Formula & Symmetry & Functional & Result \\
\hline
KV6O11 & P21 & r²SCAN+U shifted to the HSE06 gap & refractive index in the long-wavelength limit 2.75; clamped-ion dielectric permittivity ε(∞) 7.56; real part of the complex refractive index at 589 nm 3.01; long-wavelength birefringence 0.427; double refraction for 589 nm light 0.428; direct-transition absorption onset at α = 1 × 10⁴ cm⁻¹ 1.65 eV \\
RbCeIn2Cl6 & R3 & r²SCAN+U shifted to the HSE06 gap & refractive index in the long-wavelength limit 1.69; clamped-ion dielectric permittivity ε(∞) 2.86; real part of the complex refractive index at 589 nm 1.72; long-wavelength birefringence 0.008; double refraction for 589 nm light 0.008; constringence 36 \\